DFT (r2SCAN) gives Sr₂Au₆Ga₃ intermetallic in R-3c, no. 167 a bare conduction-electron plasma energy Ep of 3.42 eV, a minimum unscreened plasma energy over polarizations of 3.12 eV, a lowest plasmon energy of 10.45 eV, a plasmonic FOM (−Re ε/Im ε) at 633 nm of 0.46, a solar-weighted absorptance of an optically thick sample of 35 % and a VLT (10 nm film) of 27 %.
r²SCAN+U predicts that Ba7 Ca2 Mn3 O20 V2 in R-3m, no. 166 has a slope of Eg versus pressure of -16.6 meV/GPa, a calculated band gap volume deformation potential of 1.58 eV, a calculated logarithmic volume derivative of the minimum direct bandgap of 1.60 eV, a volume dependence of the magnetic moment, ∂ln m/∂ln V of 0.29 and a bulk modulus of 95.3 GPa.
WC gives NiAs-type IrSn in P63/mmc an E_f of -0.24 eV/atom.
r²SCAN+rVV10+SOC gives a sheet of Hf2SnSe6 in P-31m (4 layers) an energy of cleavage of 0.30 J/m².
DFT (r2SCAN) predicts that YSc₃Mg₄ intermetallic in P4/mmm, no. 123 has a real part of the dielectric constant at a wavelength of 633 nm of -3.5 and an imaginary part of the dielectric constant at a wavelength of 633 nm of 17.
r²SCAN+rVV10 and r²SCAN predicts that Mg2 Se4 Si1 in I-42m, no. 121 has an electron Fröhlich parameter αe of 1.47, a polaron binding energy E_pol (electron) of 54 meV, a m*_pol (electron) of 1.2 m_0 and a mean energy of the longitudinal polar phonons of 36 meV.
DFT (r2SCAN) predicts that Pd₂SnBi intermetallic in Pmmn, no. 59 has an EFG tensor eigenvalue Vzz for Pd of -6.54 ×10²¹ V/m², an asymmetry parameter η of the Pd EFG tensor of 0.00, a size of the Pd NMR quadrupolar coupling CQ of 104 MHz, a highest ν_NQR(Pd) of 31.3 MHz, an EFG tensor eigenvalue Vzz for Sn of 6.95 ×10²¹ V/m² and an asymmetry parameter η of the Sn EFG tensor of 0.48.
hybrid DFT (HSE06) gives vanadium iron aluminum germanide (VFe₄AlGe₂) in R-3m, no. 166 (lattice parameters set to VFe₄AlSi₂ values) a calculated bandgap energy of 1.27 eV.
r²SCAN+rVV10 gives a V_O (q = 0) center in orthorhombic antiperovskite Ba₃GeO (O-rich growth conditions) an unrelaxed formation energy E_f of 6.84 eV and a ΔM_tot of 0.1 μ_B.
DFT (r2SCAN) gives ScMg₃Pt₃ intermetallic in Cmmm, no. 65 an ε2 at 3 eV excluding the intraband (Drude) term of 10 and an ε2 at 5 eV excluding the intraband (Drude) term of 5.8.
DFT (r2SCAN) gives BaGa2Si2 in Cmcm a modulus of elasticity in shear of 38.7 GPa, a tensile modulus of 95.2 GPa, a Poisson's ratio of 0.23, a crystal density of 4.82 g/cc, a bulk modulus of 58.6 GPa and an elastic anisotropy index Aᵁ of 0.19.
DFT (r2SCAN) predicts that Pd7AuGe2 in I4/mmm has a number of electrons in occupied 4d states per Pd atom of 9.3, a centroid of the occupied Pd 4d PDOS (EF = 0) of -2.95 eV, a number of electrons in occupied 5d states per Au atom of 9.7, a centroid of the occupied Au 5d PDOS (EF = 0) of -3.98 eV, a number of electrons in occupied 4s states per Ge atom of 1.4 and a centroid of the occupied Ge 4s PDOS (EF = 0) of -9.58 eV.
DFT (r2SCAN) gives YSc₅Pt₆ intermetallic in Cmmm, no. 65 a shortest Sc–Pt distance of 2.80 angstrom and a shortest Y–Pt distance of 2.94 angstrom.
SOGGA11 predicts that Bi1 P3 Y4 in Pm-3m, no. 221 has a bulk modulus B of 72 GPa.
r²SCAN+rVV10 predicts that C₁₂H₁₈N₂O₃S in P-1, no. 2 has a ΔE(VB1–VB2) of 0.00 eV.
DFT (r2SCAN) predicts that Ge1 Si4 Sn3 in P2, no. 3 has a shortest Sn–neighbor distance in the first coordination shell of 2.579 angstrom and a maximum first-shell Sn–neighbour separation r_max of 2.729 angstrom.